Calculated properties

Formula	Symmetry	Case	Theory	Remark	Result
Na₂PdPtIn₄	Amm2	-	r2SCAN	-	absorptive part of the interband relative permittivity at 0.5 eV 57; absorptive part of the interband relative permittivity at 0.75 eV 41; absorptive part of the interband relative permittivity at 1 eV 28; absorptive part of the interband relative permittivity at 1.25 eV 29; absorptive part of the interband relative permittivity at 1.5 eV 23; absorptive part of the interband relative permittivity at 2 eV 15
Cs₂DyTmSe₄	P2/m	-	r2SCAN+rVV10 shifted to the HSE06 gap	-	RI (λ = 589 nm, ⊥ ab plane) 2.37; index of refraction along b at a wavelength of 589 nm 2.46; refractive index at 589 nm for light polarized along a 2.46
CaPtIn	Pnma	-	r2SCAN	-	width of the hyperbolic region 0.00 eV; mean imaginary part of the interband dielectric function from 800 to 2500 nm 32
Ba₇Pd(BO₃)₆	R3̄	positive charge carriers (holes)	r2SCAN with spin–orbit coupling	The holes are so heavy that they may hop rather than move in bands, which the calculation assumes	thermoelectric power (TEP) at 300 K with doping of 1e+18 per cubic centimetre 749 μV K⁻¹; thermoelectric power (TEP) at 300 K with doping of 1e+19 per cubic centimetre 550 μV K⁻¹; thermoelectric power (TEP) at 300 K with doping of 1e+20 per cubic centimetre 351 μV K⁻¹; thermoelectric power (TEP) at 300 K with doping of 1e+21 per cubic centimetre 149 μV K⁻¹
Sc₃Cu	Cmcm	-	r2SCAN	-	electronic density of states at the Fermi level N(EF) 0.86 per eV per atom
TiAlMo5	Fmm2	-	r2SCAN	-	mean atomic volume 15.6 Å^3/atom
La₄Re₆O₁₉	I23	-	r2SCAN	-	elastic stiffness C11 269 GPa; elastic stiffness C12 65.6 GPa; elastic stiffness C44 49.6 GPa
LaRh₃Si₂	Imma	single phosphorus impurity atom	r2SCAN	it replaces Si	solution energy E_sol at solute saturation 0.20 eV; relaxation volume ΔV_rel -1.3 Å³ per solute atom
Zn₂InO₂(PO₄)	C2/c	negative charge carriers (e⁻)	r2SCAN with spin–orbit coupling	-	thermoelectric power (TEP) at 900 K with doping of 1e+18 per cubic centimetre -501 μV K⁻¹; thermoelectric power (TEP) at 900 K with doping of 1e+19 per cubic centimetre -305 μV K⁻¹; thermoelectric power (TEP) at 900 K with doping of 1e+20 per cubic centimetre -130 μV K⁻¹
Ca2PbCl6	P-31m	-	r2SCAN+rVV10	-	electron effective mass in the ab plane 2.0 m0; me*[001] 1.1 m0
Ba₂AgAu₃Ge₄	P4̄m2	-	r2SCAN	-	electron occupation of the 5p subshell per barium atom 6.0; normalized first moment of the occupied Ba 5p projected density of states about EF -13.35 eV; electron occupation of the 4d subshell per silver atom 9.8; normalized first moment of the occupied Ag 4d projected density of states about EF -4.89 eV; electron occupation of the 5d subshell per gold atom 9.6; normalized first moment of the occupied Au 5d projected density of states about EF -4.93 eV
purple gold (AuAl₂)	-	-	r2SCAN	-	modulus of elasticity in shear 43 GPa; Young's modulus of elasticity 114 GPa